First-principles data

When In5GaN4As2 in P1, no. 1 is calculated with PBEsol, the volume of the unit cell is 216.4 Å³, the number of atoms in the cell is 12 and the volume per atom is 18.03 Å³.
We ran HSE06 on Pb4Mg2Ge2SeS7 in Fmm2, no. 42 and found that its unit cell volume (64 atoms) is 1475 Å³.
When La3BeAlO7 in P63 is calculated with r2SCAN, the conventional cell volume (24 atoms) is 337.2 Å³.
We ran r2SCAN on Cu3ZnGa3 in P4mm, no. 99 and found that its unit-cell volume is 97.16 Å³ and its number of atoms in the cell is 7.